Calculated properties

r2SCAN gives LiCaCoH6 in F-43m a distance to the convex hull of 0.0 meV per atom, a crystal binding energy relative to isolated atoms of 2.98 eV/atom and a mass density of 2.42 g/cm3.
r2SCAN+D3(BJ)-ATM gives a (010)-oriented CdCu2SiS3Se surface in Cm (11.6 Å thick film) a surface electron affinity χ of 4.1 eV.